{"formula": "Au2Ca2BiSb", "sg": "P-4m2", "xc": "vdW-DF-cx", "unit-cell volume [Å³]": 159.8, "number of atoms in the cell": 6}
{"formula": "diaspore (AlO(OH))", "xc": "r²SCAN+D3", "volume of the conventional unit cell (16 atoms) [Å³]": 116.5}
{"formula": "GeSb2S4", "sg": "R3m", "xc": "r²SCAN+rVV10", "volume of the conventional unit cell (hexagonal axes) [Å³]": 489.3, "number of formula units Z": 3}
{"formula": "Co", "sg": "Fm-3m, cubic", "xc": "GGA-PBE", "cell volume V (4 atoms) [Å³]": 43.77, "volume per atom [Å³]": 10.94}
{"formula": "V2MoSe6", "sg": "P63/mmc, hexagonal", "xc": "r²SCAN+rVV10", "volume of the conventional unit cell (Z = 2) [Å³]": 371.3}
{"formula": "Ag4AsF", "sg": "R-3m, rhombohedral", "xc": "PET-MAD-S 1.6 (machine-learned potential)", "conventional cell volume (hexagonal axes) [Å³]": 311.8, "number of atoms in the cell": 18}
{"formula": "Mn2InTaO6", "sg": "R3, rhombohedral", "xc": "r²SCAN+U", "volume of the conventional unit cell (hexagonal axes) [Å³]": 361.2, "number of atoms in the cell": 30, "volume per atom [Å³]": 12.04}
{"formula": "Ca2SnS3", "sg": "P-3m1, trigonal", "xc": "PET-MAD-S 1.6 (machine-learned potential)", "unit cell volume (6 atoms) [Å³]": 143.6, "volume per atom [Å³]": 23.93}
{"formula": "NiS", "sg": "F-43m", "xc": "PET-OMat-S (machine-learned potential)", "conventional cell volume (Z = 4) [Å³]": 126.6}
{"formula": "Ru7Al", "sg": "Fm-3m", "xc": "HSE06", "cell volume [Å³]": 426.8, "number of atoms in the cell": 32}
{"formula": "Bi2ZnTiO6", "sg": "P312, trigonal", "xc": "r²SCAN+D4", "unit-cell volume [Å³]": 137.8, "number of formula units Z": 1}
{"formula": "Rb4MgNi3F12", "sg": "Cmmm", "xc": "PBE+U", "cell volume V [Å³]": 562.8, "number of formula units Z": 2}
{"formula": "Pb2HgS2Br2", "sg": "C2/m, monoclinic", "xc": "rev-vdW-DF2", "conventional cell volume (Z = 2) [Å³]": 423.2}
{"formula": "La3NiPt", "sg": "C2/m", "xc": "r²SCAN", "volume of the conventional unit cell (20 atoms) [Å³]": 550.4}
{"formula": "K2AsS3", "sg": "P21/c, monoclinic", "xc": "r²SCAN", "cell volume V [Å³]": 727.2, "number of atoms in the cell": 24, "volume per atom [Å³]": 30.30}
{"formula": "Mg2Pd5ZnB2", "sg": "P4/mbm", "xc": "r²SCAN", "cell volume (Z = 2) [Å³]": 268.2}
{"formula": "Ga3Al2BAs6", "sg": "P3m1, trigonal", "xc": "GGA-PBEsol", "volume of the unit cell [Å³]": 254.5, "number of formula units Z": 1}
{"formula": "Ni6SiTe2", "sg": "I4mm, tetragonal", "xc": "GGA-PBE", "unit-cell volume (18 atoms) [Å³]": 265.2}
{"formula": "CdZnTe2", "sg": "Pmm2", "xc": "bond-order (force field)", "unit cell volume [Å³]": 367.3, "number of formula units Z": 3}
{"formula": "MgCdZnTe3", "sg": "Imm2, orthorhombic", "xc": "GGA-PBEsol", "cell volume V (12 atoms) [Å³]": 380.8}
{"formula": "AgPb2PuO6", "sg": "R3, rhombohedral", "xc": "r²SCAN", "volume of the conventional unit cell (hexagonal axes) [Å³]": 461.4, "number of atoms in the cell": 30}
{"formula": "Ba2Al3GaSe8", "sg": "Pm", "xc": "r²SCAN", "cell volume V (14 atoms) [Å³]": 409.7}
{"formula": "laitakarite (Bi4Se3)", "sg": "R-3m, rhombohedral", "xc": "r²SCAN+D4", "cell volume (hexagonal axes, 21 atoms) [Å³]": 649.9, "volume per atom [Å³]": 30.95}
{"formula": "Mg2Cd4S5Se", "sg": "Pmm2, orthorhombic", "xc": "r²SCAN", "cell volume V (12 atoms) [Å³]": 239.5, "volume per atom [Å³]": 19.96}
{"formula": "BaGa(PO4)2", "sg": "P-3, trigonal", "xc": "r²SCAN", "unit cell volume (Z = 1) [Å³]": 159.0}
{"formula": "cubic Laves phase SrPd2", "sg": "Fd-3m, cubic", "xc": "GGA-PBE", "cell volume V [Å³]": 497.3, "number of formula units Z": 8}
{"formula": "Ba4HfSnPb2O12", "sg": "I4/mmm, tetragonal", "xc": "GGA-PBEsol", "unit-cell volume [Å³]": 596.4, "number of formula units Z": 2}
{"formula": "BaNiAlSi2", "sg": "P-3m1, trigonal", "xc": "r²SCAN", "volume of the conventional unit cell [Å³]": 403.8, "number of atoms in the cell": 20}
{"formula": "K2UF6", "sg": "P-62m", "xc": "r²SCAN+rVV10", "conventional cell volume [Å³]": 134.7, "number of formula units Z": 1}
{"formula": "Sn2GeSi", "sg": "P-4m2", "xc": "GGA-PBEsol", "unit cell volume (4 atoms) [Å³]": 110.9}
{"formula": "ScTi3N4", "sg": "I4/mmm", "xc": "r²SCAN", "unit cell volume (Z = 2) [Å³]": 158.2, "volume per atom [Å³]": 9.890}
{"formula": "ordered KScTe0.5Se0.5S", "sg": "Cm, monoclinic", "xc": "r²SCAN", "volume of the conventional unit cell [Å³]": 416.7, "number of atoms in the cell": 16}